crystal, symmetry, theory, result
CdBeSe2, Pmn2_1, DFT (r2SCAN), DOS effective mass md* of the conduction band 0.19 mₑ; conduction-band effective DOS at 300 K 2.1e+18 cm^-3; energy separation between the two lowest conduction bands 0.43 eV; hole effective mass mh* 0.71 mₑ; hole DOS mass mdh 1.6 mₑ; effective valence band density of states (300 K) 5e+19 cm^-3
Tl6Br5F, C2/m, r2SCAN+rVV10, DOS effective mass md* of the conduction band 0.31 mₑ; conduction-band effective DOS at 300 K 4.3e+18 cm^-3; energy separation between the two lowest conduction bands 0.76 eV; hole effective mass mh* 0.47 mₑ; hole DOS mass mdh 0.66 mₑ; effective valence band density of states (300 K) 1.4e+19 cm^-3
K2NdP2S7, P2_1/c, r2SCAN+rVV10, DOS effective mass md* of the conduction band 2.0 mₑ; conduction-band effective DOS at 300 K 6.9e+19 cm^-3; energy separation between the two lowest conduction bands 0.00 eV; hole effective mass mh* 1.8 mₑ; hole DOS mass mdh 3.1 mₑ; effective valence band density of states (300 K) 1.4e+20 cm^-3
TlHP2O7, P21/c, DFT (r2SCAN), DOS effective mass md* of the conduction band 0.56 mₑ; conduction-band effective DOS at 300 K 1e+19 cm^-3; energy separation between the two lowest conduction bands 1.12 eV; hole effective mass mh* 8.3 mₑ; hole DOS mass mdh 14 mₑ; effective valence band density of states (300 K) 1.4e+21 cm^-3
ZnH2Cl2, P4_2/mmc, r2SCAN+rVV10, DOS effective mass md* of the conduction band 0.88 mₑ; conduction-band effective DOS at 300 K 2.1e+19 cm^-3; energy separation between the two lowest conduction bands 0.00 eV; hole effective mass mh* 2.9 mₑ; hole DOS mass mdh 14 mₑ; effective valence band density of states (300 K) 1.3e+21 cm^-3
Ca3Ni2V3O12, I-42d, r2SCAN+U, DOS effective mass md* of the conduction band 4.7 mₑ; conduction-band effective DOS at 300 K 2.6e+20 cm^-3; E(next same-spin CB) − E(lowest CB) 0.00 eV; ΔE from CBM to opposite-spin CBM 0.11 eV; hole DOS mass mdh 14 mₑ; effective valence band density of states (300 K) 1.4e+21 cm^-3
RbScSnBr6, P312, r2SCAN+rVV10, DOS effective mass md* of the conduction band 25 mₑ; conduction-band effective DOS at 300 K 3.2e+21 cm^-3; energy separation between the two lowest conduction bands 0.00 eV; hole effective mass mh* 6.5 mₑ; hole DOS mass mdh 6.8 mₑ; effective valence band density of states (300 K) 4.5e+20 cm^-3
AcMnTeO6, Cc, r2SCAN+U, DOS effective mass md* of the conduction band 4.4 mₑ; conduction-band effective DOS at 300 K 2.3e+20 cm^-3; E(next same-spin CB) − E(lowest CB) 0.05 eV; ΔE from CBM to opposite-spin CBM 0.85 eV; hole effective mass mh* 5.9 mₑ; hole DOS mass mdh 3.7 mₑ
OsGa2, Fddd, DFT (r2SCAN), DOS effective mass md* of the conduction band 3.9 mₑ; conduction-band effective DOS at 300 K 1.9e+20 cm^-3; energy separation between the two lowest conduction bands 0.27 eV; hole effective mass mh* 0.23 mₑ; hole DOS mass mdh 0.26 mₑ; effective valence band density of states (300 K) 3.3e+18 cm^-3
Na2Sr3CeS6, C2/m, r2SCAN+rVV10, DOS effective mass md* of the conduction band 37 mₑ; conduction-band effective DOS at 300 K 5.6e+21 cm^-3; energy separation between the two lowest conduction bands 0.14 eV; hole effective mass mh* 2.9 mₑ; hole DOS mass mdh 3.9 mₑ; effective valence band density of states (300 K) 1.9e+20 cm^-3
C14H34N12O12S4, P-1, r2SCAN+rVV10, DOS effective mass md* of the conduction band 13 mₑ; conduction-band effective DOS at 300 K 1.2e+21 cm^-3; energy separation between the two lowest conduction bands 0.22 eV; hole effective mass mh* 15 mₑ; hole DOS mass mdh 8.1 mₑ; effective valence band density of states (300 K) 5.8e+20 cm^-3
RbBiPo2, R-3m, r2SCAN+rVV10, DOS effective mass md* of the conduction band 0.14 mₑ; conduction-band effective DOS at 300 K 1.3e+18 cm^-3; energy separation between the two lowest conduction bands 1.25 eV; hole effective mass mh* 1.2 mₑ; hole DOS mass mdh 5.1 mₑ; effective valence band density of states (300 K) 2.9e+20 cm^-3
CsCl3, R-3m, r2SCAN+rVV10, DOS effective mass md* of the conduction band 5.8 mₑ; conduction-band effective DOS at 300 K 3.5e+20 cm^-3; energy separation between the two lowest conduction bands 3.98 eV; hole effective mass mh* 6.0 mₑ; hole DOS mass mdh 11 mₑ; effective valence band density of states (300 K) 9e+20 cm^-3
La3Ga5ZrO14, P321, DFT (r2SCAN), DOS effective mass md* of the conduction band 0.47 mₑ; conduction-band effective DOS at 300 K 8.2e+18 cm^-3; energy separation between the two lowest conduction bands 0.84 eV; hole effective mass mh* 4.2 mₑ; hole DOS mass mdh 7.3 mₑ; effective valence band density of states (300 K) 5e+20 cm^-3
K2SnS6O21, P-3, DFT (r2SCAN), DOS effective mass md* of the conduction band 2.7 mₑ; conduction-band effective DOS at 300 K 1.1e+20 cm^-3; energy separation between the two lowest conduction bands 0.04 eV; hole DOS mass mdh 19 mₑ; effective valence band density of states (300 K) 2.1e+21 cm^-3; VB1–VB2 splitting 0.00 eV
MgHg3Cl8, R-3m, r2SCAN+rVV10, DOS effective mass md* of the conduction band 0.39 mₑ; conduction-band effective DOS at 300 K 6.1e+18 cm^-3; energy separation between the two lowest conduction bands 0.45 eV; hole effective mass mh* 2.3 mₑ; hole DOS mass mdh 5.5 mₑ; effective valence band density of states (300 K) 3.3e+20 cm^-3